Calculated properties

[HSE06 with spin–orbit coupling] interface of Si with Ge0.28125Si0.71875 on a (110) Si substrate: barrier height for electrons going from Si to Ge0.28125Si0.71875 = 0.061 eV, barrier height for holes going from Si to Ge0.28125Si0.71875 = -0.308 eV, calculated band gap of Si = 1.123 eV, calculated band gap of Ge0.28125Si0.71875 = 0.876 eV
[a dielectric-dependent hybrid with spin–orbit coupling] interface of Y0.5La0.5ScO3 with LaSc0.5Al0.5O3 on a (001) SrTiO3 substrate (remark: this method failed a lab check: barrier for electrons): barrier height for electrons going from Y0.5La0.5ScO3 to LaSc0.5Al0.5O3 = -0.0183 eV
[HSE06 with spin–orbit coupling] interface of Ge0.625Si0.375 with Ge0.3125Si0.6875 on a (001) Si substrate: barrier height for electrons going from Ge0.625Si0.375 to Ge0.3125Si0.6875 = -0.125 eV, barrier height for holes going from Ge0.625Si0.375 to Ge0.3125Si0.6875 = 0.328 eV, calculated band gap of Ge0.625Si0.375 = 0.693 eV, calculated band gap of Ge0.3125Si0.6875 = 0.896 eV
[HSE06 with spin–orbit coupling] interface of ZnTe with CdSe0.8125S0.1875 on a (001) GaSb substrate: barrier height for electrons going from ZnTe to CdSe0.8125S0.1875 = -1.333 eV, barrier height for holes going from ZnTe to CdSe0.8125S0.1875 = 0.834 eV, calculated band gap of ZnTe = 1.959 eV, calculated band gap of CdSe0.8125S0.1875 = 1.460 eV
[HSE06 with spin–orbit coupling] interface of InP0.4375As0.5625 with Ga0.375In0.625As on a (001) AlP0.25Sb0.75 substrate: barrier height for electrons going from InP0.4375As0.5625 to Ga0.375In0.625As = -0.142 eV, barrier height for holes going from InP0.4375As0.5625 to Ga0.375In0.625As = -0.196 eV, calculated band gap of InP0.4375As0.5625 = 0.744 eV, calculated band gap of Ga0.375In0.625As = 0.407 eV
[HSE06 with spin–orbit coupling] In0.5Al0.5As/In0.75Ga0.25As on InP(001): barrier height for electrons going from In0.5Al0.5As to In0.75Ga0.25As = -0.643 eV, barrier height for holes going from In0.5Al0.5As to In0.75Ga0.25As = -0.338 eV, calculated band gap of In0.5Al0.5As = 1.429 eV, calculated band gap of In0.75Ga0.25As = 0.448 eV
[HSE06 with spin–orbit coupling] interface of GaSb with Ga0.875Al0.125Sb on a (001) GaSb substrate: barrier height for electrons going from GaSb to Ga0.875Al0.125Sb = 0.067 eV, barrier height for holes going from GaSb to Ga0.875Al0.125Sb = 0.060 eV, calculated band gap of GaSb = 0.589 eV, calculated band gap of Ga0.875Al0.125Sb = 0.716 eV
[HSE06 with spin–orbit coupling] In0.3125Al0.6875As0.1875P0.8125/Al0.25Ga0.75As0.875P0.125 on GaAs(001): barrier height for electrons going from In0.3125Al0.6875As0.1875P0.8125 to Al0.25Ga0.75As0.875P0.125 = 0.175 eV, barrier height for holes going from In0.3125Al0.6875As0.1875P0.8125 to Al0.25Ga0.75As0.875P0.125 = -0.522 eV, calculated band gap of In0.3125Al0.6875As0.1875P0.8125 = 2.064 eV, calculated band gap of Al0.25Ga0.75As0.875P0.125 = 1.717 eV
[HSE06 with spin–orbit coupling] interface of Si0.75Ge0.125Sn0.125 with Si on a (110) Si substrate: barrier height for electrons going from Si0.75Ge0.125Sn0.125 to Si = 0.226 eV, barrier height for holes going from Si0.75Ge0.125Sn0.125 to Si = 0.624 eV, calculated band gap of Si0.75Ge0.125Sn0.125 = 0.273 eV, calculated band gap of Si = 1.123 eV
[a dielectric-dependent hybrid with spin–orbit coupling] interface of Pb0.5Ba0.5TiO3 with KSb0.25Nb0.75O3 on a (001) SrTiO3 substrate (remark: this method failed a lab check: barrier for electrons): barrier height for electrons going from Pb0.5Ba0.5TiO3 to KSb0.25Nb0.75O3 = -0.477 eV
[HSE06 with spin–orbit coupling] interface of MgTe0.0625Se0.9375 with ZnTe0.6875Se0.3125 on a (001) MgTe0.0625Se0.9375 substrate: barrier height for electrons going from MgTe0.0625Se0.9375 to ZnTe0.6875Se0.3125 = -0.046 eV, barrier height for holes going from MgTe0.0625Se0.9375 to ZnTe0.6875Se0.3125 = -1.315 eV, calculated band gap of MgTe0.0625Se0.9375 = 3.214 eV, calculated band gap of ZnTe0.6875Se0.3125 = 1.853 eV